[DFT (PBEsol)] PbFe2Ba3O9 [P-3m1]: magnetic moment per formula unit = 7.64 μB
[r2SCAN+rVV10] HfK2O3 [Cmc21]: magnetic moment per formula unit = 0.00 μB